Computed values

Formula, Space group, System, experimental value, Method, Remark, Result
CuC8H16S4Br, I4, -, -, r2SCAN+rVV10 shifted to the HSE06 gap, -, long-wavelength refractive index 1.84; electronic contribution to the dielectric constant 3.38; real refractive index (589 nm) 1.87; double refraction at long wavelengths 0.014; Δn(589 nm) 0.016; V-number 36
Ta2RuCoSi2, R-3m, "neutral H interstitial defect (H_i), 24-atom supercell, referenced to the pure elements", -, r²SCAN, -, E_form -0.13 eV
Zr5C2N3, P-6m2, -, -, GGA-PBEsol, -, computed bandgap 0.00 eV
Ba2InO3F, P4/nmm, "O-site vacancy (V_O), 4f site at (0.75, 0.25, 0.26)", -, r2SCAN with HSE06 band edges, further charges may be stable, (2+/+) defect level above the top of the valence band 1.85 eV; (2+/+) defect level below the bottom of the conduction band 1.77 eV; (+/0) defect level above the top of the valence band 2.06 eV; (+/0) defect level below the bottom of the conduction band 1.57 eV
CaIn2Te4, I-4, -, -, r2SCAN+rVV10 shifted to the HSE06 gap, -, computed blueshift of the absorption onset from the bandgap 0.19 eV; direct absorption onset at α = 10 μm⁻¹ 2.88 eV; direct-transition absorption coefficient α(589 nm) 0.00 per μm; ideal PCE at 0.5 μm absorber thickness (direct transitions only) 12.5 %
magnesium tetraphosphide (MgP4), P21/c, "(100) facet, half a plane of Mg termination above P", -, r²SCAN, -, "Mg surface-atom displacement along the outward normal, referenced to the slab center -0.98 Å"
NiTiMoO6, P42nm, -, -, r2SCAN+U, -, energy above the convex hull 57 meV per atom; density 5.19 g/cc
(001) Ba4Cu2O7 surface, P21/c, "O termination above Ba, O and Cu", -, r²SCAN, -, "O surface-atom displacement along the outward normal, referenced to the slab center -0.29 Å"
MnRu3Co, I4mm, -, -, r²SCAN, not the ground state, cell parameter a 2.694 Å
(001) ErZnAsO surface, P4/nmm, half a plane of Zn termination above As, -, r²SCAN, -, "Zn surface-atom displacement along the outward normal, referenced to the slab center -0.81 Å"
SrMgPdSn2, I-4m2, -, -, r²SCAN, -, main component V_zz of the EFG tensor at Sr 1.25 ×10²¹ V/m²; asymmetry parameter η of the Sr EFG tensor 0.00; absolute value of the nuclear quadrupole coupling constant of strontium 9.25 MHz; highest Sr NQR frequency 1.54 MHz; main component V_zz of the EFG tensor at Mg -0.31 ×10²¹ V/m²; asymmetry parameter η of the Mg EFG tensor 0.00
BaScAgTeSe2, Cmc21, -, -, r²SCAN, -, m_e* 0.73 m0
InGa2N3, Cmc21, vanadium on the Ga site, -, r2SCAN with HSE06 band edges, further charges may be stable, "zero-phonon line energy E_ZPL for capture of a hole by the defect with charge +1 1.44 eV; relaxation energy E_rel (hole capture, initial charge +1) 0.47 eV; average phonon energy ⟨ħω⟩ for hole trapping at a defect of charge +1 81 meV; lower bound on the HR factor for hole capture at charge +1 5.8; classical energy barrier for hole capture by multiphonon emission at charge +1 0.50 eV; free-to-bound emission peak (radiative hole capture, initial q = +1) 0.97 eV"
NiAs-type magnesium selenide, -, hole carriers, -, r2SCAN + SOC, -, maximum S²σ/τ at 300 K 8.6 ×10¹⁰ W/(m K² s); maximum S²σ/τ at 600 K 25 ×10¹⁰ W/(m K² s); maximum S²σ/τ at 900 K 49 ×10¹⁰ W/(m K² s)
(10-11) Nb4GaC2 surface, P63/mmc, -, -, r²SCAN, -, workfunction 3.93 eV
C10H18N2O7Zn, P-1, -, -, r2SCAN+rVV10 shifted to the HSE06 gap, -, long-wavelength refractive index 1.66; electronic contribution to the dielectric constant 2.77; real refractive index (589 nm) 1.69; double refraction at long wavelengths 0.244; Δn(589 nm) 0.273; V-number 29
C14 CrBe2, -, -, -, r²SCAN, -, computed smallest valence-to-conduction band separation at the same k-point 0.77 eV
wurtzite zinc telluride, P63mc, +2.4% biaxial strain parallel to (0001), "unstrained ZnTe (wurtzite, P63mc): a = 4.31, c = 7.09 Å (298 K); unstrained ZnTe (zinc blende, F-43m): density 5.54 g/cm³", r²SCAN, -, cell parameter a 4.416 Å; lattice constant c 7.016 Å; density 5.407 g/cc; mean nearest-neighbour (NN) spacing 2.658 Å; minimum distance from Zn to its nearest neighbors 2.658 Å; longest center-to-vertex distance in the Zn coordination polyhedron 2.688 Å
Ba3SrRu2O9, P-3m1, -, -, r²SCAN, -, n-type DOS effective mass 5.1 m0; CB effective density of states at 300 K 2.9e+20 per cm³; energy difference from the first conduction band to the next with the same spin 0.19 eV; effective mass (holes) 3.6 m0; density of states effective mass of holes 8.2 m0; N_v at 300 K 5.9e+20 per cm³
Mg4Ir3Cu, I4/mmm, -, -, r²SCAN, -, Fermi-level DOS projected onto Ir 5d orbitals (per eV per Ir atom) 0.60; Fermi-level DOS projected onto Cu 3d orbitals (per eV per Cu atom) 0.10
tetrafluoromethane phase II, -, -, -, HSE06+BSE, -, binding energy of the lowest Q = 0 exciton 3.400 eV; photon energy of the first optically allowed exciton resonance 9.604 eV; 589 nm refractive index with excitonic contributions included 1.340
(001) Sb5Se8 surface, F-43m, film thickness 17.5 Å, -, TM, "doubtful: the cells may differ in a second way, such as a distortion that only some of them made, so their differences needn't come from the stated change", D(E) averaged from about 0.2 eV below to about 0.2 eV above E_F 0.213 states/eV per atom
tetragonal tungsten disilicide, I4/mmm, free carriers (electrons), -, r2SCAN + SOC, "The undoped crystal's own electrons and holes change the coefficient by 10 μV/K or more up to 10²¹ per cm³ at 300 K, up to 10²¹ at 600 K and up to 10²¹ at 900 K, and the second set's often at heavier doping and lower temperature too. Those values hang on the overlap, and on giving electrons and holes the same relaxation time. HSE06 gives these bands no gap", thermopower S with 1e+18 carriers/cm³ at 900 K 0 μV K⁻¹; thermopower S with 1e+19 carriers/cm³ at 900 K 0 μV K⁻¹; thermopower S with 1e+20 carriers/cm³ at 900 K -1 μV K⁻¹; thermopower S with 1e+21 carriers/cm³ at 900 K -10 μV K⁻¹
lanthanum yttrium sulfide (LaYS3), P21/m, -, -, r²SCAN, -, hole effective mass at 13 degrees from the direction perpendicular to the bc plane 0.46 m0; hole effective mass along [010] 1.2 m0; effective mass of holes at 13° to the c-axis 1.7 m0